First-principles data

We ran r²SCAN with spin–orbit coupling on mobile holes (h⁺) in lithium hexafluoroniobate (LiNbF6) (No. 148) (remark: The holes are so heavy that they may hop rather than move in bands, which the calculation assumes) and found that its maximum PF/τ at 300 K is 15 ×10¹⁰ W/(m K² s), its maximum PF/τ at 600 K is 15 ×10¹⁰ W/(m K² s) and its maximum PF/τ at 900 K is 14 ×10¹⁰ W/(m K² s).
When electrons in Ag2BeSnS4 (I-42m) is calculated with r²SCAN with spin–orbit coupling (remark: The undoped crystal's own electrons and holes change the coefficient by 10 μV/K or more up to 10¹⁸ per cm³ at 900 K, and the second set's often at heavier doping and lower temperature too. Those values hang on the gap, and on giving electrons and holes the same relaxation time. r2SCAN usually makes a gap too narrow. HSE06 gives these bands a gap of 1.45 eV), the maximum PF/τ at 300 K with a Seebeck coefficient of at least 100 μV/K in magnitude is 1.9 ×10¹⁰ W/(m K² s), the maximum PF/τ at 600 K with a Seebeck coefficient of at least 100 μV/K in magnitude is 6.4 ×10¹⁰ W/(m K² s) and the maximum PF/τ at 900 K with a Seebeck coefficient of at least 100 μV/K in magnitude is 28 ×10¹⁰ W/(m K² s).
We ran HSE06 with spin–orbit coupling on mobile holes (h⁺) in Al4SbAs3 (No. 215) and found that its maximum PF/τ at 300 K with a Seebeck coefficient of at least 100 μV/K in magnitude is 6.6 ×10¹⁰ W/(m K² s) and its maximum PF/τ at 600 K with a Seebeck coefficient of at least 100 μV/K in magnitude is 26 ×10¹⁰ W/(m K² s).
We ran HSE06 with spin–orbit coupling on mobile holes (h⁺) in Sr4CaF10 (No. 87) and found that its maximum PF/τ at 300 K is 19 ×10¹⁰ W/(m K² s), its maximum PF/τ at 600 K is 25 ×10¹⁰ W/(m K² s) and its maximum PF/τ at 900 K is 26 ×10¹⁰ W/(m K² s).
We ran HSE06 with spin–orbit coupling on mobile holes (h⁺) in BeAs2 (No. 15) and found that its maximum PF/τ at 300 K is 8.5 ×10¹⁰ W/(m K² s), its maximum PF/τ at 600 K is 28 ×10¹⁰ W/(m K² s) and its maximum PF/τ at 900 K is 52 ×10¹⁰ W/(m K² s).
When mobile holes (h⁺) in calcium zirconium phosphate (CaZr4(PO4)6) (No. 148) is calculated with HSE06 with spin–orbit coupling (remark: The holes are so heavy that they may hop rather than move in bands, which the calculation assumes), the maximum PF/τ at 300 K is 3.5 ×10¹⁰ W/(m K² s), the maximum PF/τ at 600 K is 4.0 ×10¹⁰ W/(m K² s) and the maximum PF/τ at 900 K is 4.2 ×10¹⁰ W/(m K² s).
When electrons in β-GeS2 (P21/c) is calculated with r²SCAN with spin–orbit coupling, the maximum PF/τ at 300 K is 7.5 ×10¹⁰ W/(m K² s), the maximum PF/τ at 600 K is 10 ×10¹⁰ W/(m K² s) and the maximum PF/τ at 900 K is 12 ×10¹⁰ W/(m K² s).
When mobile holes (h⁺) in iridium triantimonide (IrSb3) (No. 204) is calculated with HSE06 with spin–orbit coupling, the maximum PF/τ at 900 K with a Seebeck coefficient of at least 100 μV/K in magnitude is 6.5 ×10¹⁰ W/(m K² s).
When mobile holes (h⁺) in Aurivillius-phase La2Bi2Ti3O12 is calculated with r²SCAN with spin–orbit coupling, the maximum PF/τ at 300 K is 24 ×10¹⁰ W/(m K² s), the maximum PF/τ at 600 K is 46 ×10¹⁰ W/(m K² s) and the maximum PF/τ at 900 K is 55 ×10¹⁰ W/(m K² s).
When mobile electrons in SrNbVO6 (No. 143) is calculated with HSE06 with spin–orbit coupling (remark: The electrons are so heavy that they may hop rather than move in bands, which the calculation assumes), the maximum PF/τ at 300 K is 14 ×10¹⁰ W/(m K² s), the maximum PF/τ at 600 K is 12 ×10¹⁰ W/(m K² s) and the maximum PF/τ at 900 K is 9.9 ×10¹⁰ W/(m K² s).
When mobile electrons in defect chalcopyrite cadmium indium telluride (No. 82) is calculated with HSE06 with spin–orbit coupling, the maximum PF/τ at 300 K with a Seebeck coefficient of at least 100 μV/K in magnitude is 1.4 ×10¹⁰ W/(m K² s) and the maximum PF/τ at 600 K with a Seebeck coefficient of at least 100 μV/K in magnitude is 17 ×10¹⁰ W/(m K² s).
We ran r²SCAN with spin–orbit coupling on mobile holes (h⁺) in Sr3Rh8B6 (No. 69) (remark: The undoped crystal's own electrons and holes change the coefficient by 10 μV/K or more up to 10²¹ per cm³ at 300 K, up to 10²¹ at 600 K and up to 10²¹ at 900 K, and the second set's often at heavier doping and lower temperature too. Those values, of which some even have their sign reversed, hang on the overlap, and on giving electrons and holes the same relaxation time. r2SCAN can close a real gap. HSE06 gives these bands no gap) and found that its maximum PF/τ at 300 K is 0.10 ×10¹⁰ W/(m K² s), its maximum PF/τ at 600 K is 0.11 ×10¹⁰ W/(m K² s) and its maximum PF/τ at 900 K is 0.11 ×10¹⁰ W/(m K² s).
When mobile holes (h⁺) in PbPdF4 (No. 140) is calculated with HSE06 with spin–orbit coupling, the maximum PF/τ at 600 K is 8.8 ×10¹⁰ W/(m K² s) and the maximum PF/τ at 900 K is 12 ×10¹⁰ W/(m K² s).
We ran HSE06 with spin–orbit coupling on electrons in BaZnPb (P63/mmc) and found that its maximum PF/τ at 300 K is 12 ×10¹⁰ W/(m K² s), its maximum PF/τ at 600 K is 32 ×10¹⁰ W/(m K² s) and its maximum PF/τ at 900 K is 49 ×10¹⁰ W/(m K² s).
We ran r²SCAN with spin–orbit coupling on holes in Ge3SiO8 (P3221) (remark: The holes are so heavy that they may hop rather than move in bands, which the calculation assumes) and found that its maximum PF/τ at 300 K is 9.2 ×10¹⁰ W/(m K² s), its maximum PF/τ at 600 K is 11 ×10¹⁰ W/(m K² s) and its maximum PF/τ at 900 K is 12 ×10¹⁰ W/(m K² s).
When mobile holes (h⁺) in RhSbS (No. 198) is calculated with HSE06 with spin–orbit coupling, the maximum PF/τ at 300 K is 20 ×10¹⁰ W/(m K² s), the maximum PF/τ at 600 K is 54 ×10¹⁰ W/(m K² s) and the maximum PF/τ at 900 K is 79 ×10¹⁰ W/(m K² s).